Simulation summary

Formula & Symmetry & Theory & Unit-cell volume (6 atoms) [Å³] \\
\hline
HgSn2SeTe2 & P-3m1 & PBE & 178.6 \\